DFT results

[r²SCAN] BaCa2Mg3 (space group P4/mmm): electric field gradient V_zz at Ba = -7.56 ×10²¹ V/m², barium electric field gradient (EFG) asymmetry parameter = 0.00, absolute value of the nuclear quadrupole coupling constant of barium = 43.1 MHz, highest ν_NQR(Ba) = 21.6 MHz, electric field gradient V_zz at Ca = 0.57 ×10²¹ V/m², calcium electric field gradient (EFG) asymmetry parameter = 0.00
[r²SCAN] HfRuSn (space group Pnma), 119Sn Mössbauer spectrum: Sn isomer shift relative to CaSnO3 or SnO2 = 1.49 mm/s, quadrupole splitting ΔE_Q of Sn = -0.92 mm/s, electric field gradient V_zz at Sn = 11.1 ×10²¹ V/m², tin electric field gradient (EFG) asymmetry parameter = 0.18